Computed values

vacancy-ordered double perovskite cesium hexachloroplatinate
functional: r2SCAN+rVV10
minimum Pt–Cl interatomic distance: 2.34 angstrom
minimum Cs–Cl interatomic distance: 3.59 angstrom

Ge5Te6 [Pm], temperature: 300
functional: r2SCAN+rVV10
remark: without scattering by electrons; metallic, and in good metals electrons carry most of the heat; the lattice part leaves out scattering by electrons, so may be too high
r2SCAN Boltzmann-transport lattice thermal conductivity κl along the best-conducting direction at 300 K: 1.86 W/(m K)
isotropic average of the lattice thermal conductivity tensor at 300 K without isotopic disorder (phonon Boltzmann equation, r2SCAN meta-GGA): 1.18 W/(m K)
lattice thermal conductivity along the a axis at 300 K from the Boltzmann transport equation with r2SCAN: 1.27 W/(m K)
r2SCAN lattice thermal conductivity κL in the b direction at 300 K from the phonon Boltzmann equation: 1.86 W/(m K)
κL along c at 300 K (r2SCAN-BTE): 0.35 W/(m K)

K2Mn3V2O11C [P6_3/m], at 300 K
functional: r2SCAN+U
median free path ℓ of the phonons that carry heat: 19 nm
median speed of heat-carrying phonons: 2.8 km/s
thermal-conductivity-weighted median phonon lifetime: 6.0 ps

Sn4CuAu2 [R-3m]
functional: r2SCAN+SOC
density of states within about 0.2 eV of the Fermi energy: 0.373 states/eV per atom